| formula | space group | method | cell volume V (Z = 2) [Å³] |
|---|---|---|---|
| Sn2SiS4 | P2_1 | r2SCAN+rVV10 | 341.0 |